First-principles data

1. Mg<sub>5</sub>CdS<sub>3</sub>Se<sub>3</sub> (space group Pmm2): r2SCAN meta-GGA volume of the conventional unit cell (Z = 1) 234.8 Å³, volume per atom 19.56 Å³
2. B8 BaO: SCAN volume of the conventional unit cell (Z = 2) 81.72 Å³
3. AgGaSiTe<sub>4</sub> (space group I-4): r2SCAN meta-GGA volume of the conventional unit cell (14 atoms) 446.3 Å³
4. AgGe<sub>2</sub>SiP<sub>4</sub> (space group Fmm2): SOGGA volume of the conventional unit cell 628.4 Å³, number of formula units Z 4